Computed values

Compound & Space group & Theory & Conventional cell volume [Å³] & Number of formula units Z \\
\hline
Mg$_{3}$CdN$_{2}$O & P4/mmm, tetragonal & rVV10 & 85.37 & 1 \\